Computed values

crystal & symmetry & method & solar absorptance of an opaque sample [%] & VLT (10 nm film) [%] & hyperbolic bandwidth [eV] & mean imaginary part of the interband dielectric function from 800 to 2500 nm \\
\hline
ordered Hg0.5Cd0.5Se & R3m, #160 & r2SCAN+rVV10 & 74 & 62 & 0.00 & 2.8 \\
LiYbBi & Pnma, #62 & r2SCAN+rVV10 & 64 & 39 & 0.00 & 7.7 \\
Sr2CaSnO & P4/mmm, #123 & r2SCAN+rVV10 & 65 & 42 & 0.00 & 7.3 \\
As8Se9 & R-3m & r2SCAN+rVV10 & 41 & 8 & 0.00 & 16 \\